At the r²SCAN level, tetragonal SrAg₈In₄ (I4/mmm) shows a unit cell volume (Z = 2) of 542.9 Å³ and a volume per atom of 20.88 Å³.

According to r²SCAN, monoclinic VMoSb₄ (Cm) has a unit cell volume (Z = 2) of 254.3 Å³.

At the r²SCAN level, orthorhombic Hg₂ZnTeS₂ (Imm2) shows a unit cell volume (Z = 2) of 319.2 Å³.

At the r2SCAN+U+rVV10 level, monoclinic Rb₃LiCu₂Br₈ (C2/m) shows a unit cell volume of 878.1 Å³, a number of formula units Z of 2 and a volume per atom of 31.36 Å³.

At the PET-OMAD-S (machine-learned potential) level, HfZrSi2Se8 (I-4) shows a unit cell volume of 516.2 Å³ and a number of atoms in the cell of 24.

At the r²SCAN level, tetragonal Y₂ZrP₃ (I4/mmm) shows a unit cell volume of 254.5 Å³ and a number of atoms in the cell of 12.

At the r²SCAN level, hexagonal BaZnGe (P-6m2) shows a unit cell volume (Z = 1) of 82.47 Å³.

According to PET-OMat-S (machine-learned potential), cubic NiIn₂S₄ (Fd-3m) has a unit cell volume of 1172 Å³ and a number of atoms in the cell of 56.

At the PET-OMat-S (machine-learned potential) level, orthorhombic ZrTiGe₂ (Amm2) shows a unit cell volume (8 atoms) of 142.5 Å³ and a volume per atom of 17.81 Å³.

According to PBE, thiospinel ZnCo₂S₄ has a unit cell volume of 893.8 Å³ and a number of formula units Z of 8.

At the r²SCAN level, orthorhombic WReAl₂ (Pmma) shows a unit cell volume (Z = 2) of 117.3 Å³.

At the r2SCAN+U level, Co2FeOsO6 (R3) shows a unit cell volume (hexagonal axes, 30 atoms) of 314.4 Å³ and a volume per atom of 10.48 Å³.

At the rev-vdW-DF2 level, cubic SnGe (F-43m) shows a unit cell volume of 243.4 Å³ and a number of formula units Z of 4.

At the r2SCAN+rVV10+SOC level, tetragonal Hg₃ZnSe₄ (I-42m) shows a unit cell volume (16 atoms) of 431.1 Å³.

According to EAM (force field), orthorhombic Fe₂Co₃Pd₃ (Pmmm) has a unit cell volume (8 atoms) of 102.6 Å³.

At the MACE-MPA-0 (machine-learned potential) level, tetragonal Sc₃Ta₂N₅O₂ (I4/mmm) shows a unit cell volume (24 atoms) of 305.0 Å³ and a volume per atom of 12.71 Å³.

According to r²SCAN, cubic ZnIn₅O₈ (F-43m) has a unit cell volume (56 atoms) of 753.8 Å³.

According to LDA, triclinic CsLiTeBr₅Cl (P1) has a unit cell volume of 308.9 Å³, a number of atoms in the cell of 9 and a volume per atom of 34.32 Å³.

At the PET-MAD-S 1.6 (machine-learned potential) level, Ta2PtCu3 (R-3m) shows a unit cell volume (hexagonal axes, Z = 3) of 254.8 Å³.

According to r²SCAN, LiPtIn2 (Fm-3m) has a unit cell volume (Z = 4) of 280.0 Å³.

At the r2SCAN+rVV10 level, RbKAl2F8 (Cmmm) shows a unit cell volume of 314.0 Å³ and a number of formula units Z of 2.

At the r2SCAN+U level, FeRhO3 (P63/mmc) shows a unit cell volume of 108.0 Å³, a number of atoms in the cell of 10 and a volume per atom of 10.80 Å³.

At the PBEsol level, Ti4CrCN4 (I4mm) shows a unit cell volume (Z = 2) of 185.5 Å³ and a volume per atom of 9.273 Å³.

At the PET-MAD-S 1.6+D3(BJ) (machine-learned potential) level, Fr2PtH2 (I4/mmm) shows a unit cell volume of 273.9 Å³ and a number of atoms in the cell of 10.